Computed values

At the r²SCAN+rVV10 level, RbPuH2Cl8 (space group P-1) shows a net magnetic moment of 3.0 μB per formula unit.
At the DFT-r2SCAN level, monoclinic Bi2 F2 O4 Th1 (space group C2/c, no. 15) shows a net magnetic moment of 0.00 μB per formula unit.
According to DFT-PBEsol, rhombohedral terbium silver sulfide TbAgS2 (space group R-3m, no. 166) (remark: another spin order may be lower) has a net magnetic moment of 6.0 μB per formula unit.
According to HISS, tetragonal Sc4TiNbIn6 intermetallic (space group I4/mmm, no. 139) (remark: doubtful; another spin order may be lower) has a net magnetic moment of 2.74 μB per formula unit.
According to r²SCAN+rVV10, UOSe (space group P4/nmm) has a net magnetic moment of 2.00 μB per formula unit.
According to DFT-r2SCAN, monoclinic C4 Ca4 N1 Ni3 (space group C2/m, no. 12) (remark: the magnetic order is undecided) has a net magnetic moment of 0.00 μB per formula unit.
According to DFT-r2SCAN, orthorhombic Gd1 Li1 Se4 Si1 (space group Pnma, no. 62) (remark: the magnetic order is undecided) has a net magnetic moment of 0.00 μB per formula unit.
According to DFT-HSE06, rhombohedral scandium manganese oxide ScMnO3 (space group R-3c, no. 167) (remark: another spin order may be lower) has a net magnetic moment of 4.0 μB per formula unit.